Computed values

B3As2Sb [I-4m2] was studied in GGA-PBEsol, where its volume of the unit cell (12 atoms) equals 179.2 Å³.
Within vdW-DF-cx, Ca2ZrSnN4 [P2/m] is found to have a volume of the unit cell (Z = 1) of 104.9 Å³ and a volume per atom of 13.12 Å³.
Ta3C2 [R3m] was studied in PET-OMAD-S (machine-learned potential), where its volume of the unit cell (hexagonal axes) equals 188.8 Å³ and its number of atoms in the cell equals 15.
Within r²SCAN, ZnGa2S4 [R3m] is found to have a volume of the unit cell (hexagonal axes, 21 atoms) of 426.3 Å³ and a volume per atom of 20.30 Å³.
Sr2Al3Si [R-3m] was studied in r²SCAN, where its volume of the unit cell (hexagonal axes, 18 atoms) equals 403.4 Å³.
KCu3Te3 [P21/m] was studied in HSE, where its volume of the unit cell (14 atoms) equals 402.9 Å³.
Ti2AlN [P63/mmc] was studied in PET-OMat-S (machine-learned potential), where its volume of the unit cell equals 106.1 Å³ and its number of formula units Z equals 2.
V2TaWGe8 [P-1] was studied in GGA-PBEsol, where its volume of the unit cell equals 178.1 Å³ and its number of atoms in the cell equals 12.